Computed values

SrBa3Ra2Se6 in Cm by GGA-PBEsol (remark: doubtful: it relaxed to a cell whose proportions differ from the given one's by over 8%) -> me* 0.40 m₀
YLa5O9 in P3m1 by TASK -> me* 2.04 m₀
ScNa4SbO6 in C2 by r²SCAN -> me* 0.50 m₀
Ge4SeTe3 in Pm by LDA (remark: doubtful: the cells may differ in a second way, such as a distortion that only some of them made, so their differences needn't come from the stated change) -> me* 0.22 m₀